We ran DFT-LDA on stannite Cu2HgSnSe4 (+2.4% (001) biaxial strain) and found that its reflectivity R(λ = 589 nm) is 28.68 %, its refractive index at 589 nm is 2.844, its imaginary part of the refractive index at 589 nm is 1.084, its refractive index at 193 nm is 1.808 and its imaginary part of the refractive index at 193 nm is 2.023. We ran DFT (PBEsol) on ZrSnS2Te2 (space group P-3m1, #164) and found that its reflectivity R(λ = 589 nm) is 39.45 %, its refractive index at 589 nm is 3.764, its imaginary part of the refractive index at 589 nm is 1.473, its refractive index at 193 nm is 1.166 and its imaginary part of the refractive index at 193 nm is 2.332. When Hf2ZrTi3Ge2Si (space group Amm2, #38) (cell parameters taken from ZrNb2Ti3Ge2Si) is calculated with DFT (PBEsol), the reflectivity R(λ = 589 nm) is 50.42 %, the refractive index at 589 nm is 2.623, the imaginary part of the refractive index at 589 nm is 2.835, the refractive index at 193 nm is 2.197 and the imaginary part of the refractive index at 193 nm is 2.034. When K2BaPtO4 (space group I-4m2, #119) (+2% (001) biaxial strain) is calculated with DFT (PBEsol) (remark: doubtful: two programs disagree under PBEsol), the reflectivity R(λ = 589 nm) is 11.26 %, the refractive index at 589 nm is 1.357 and the imaginary part of the refractive index at 589 nm is 0.749.